Simulation summary

1. 4H-SnS2 [P63mc]: LDA volume of the unit cell (Z = 2) 130.5 Å³
2. CsCuTeS7 [P21]: PBEsol unit cell volume (Z = 4) 1146 Å³, volume per atom 28.66 Å³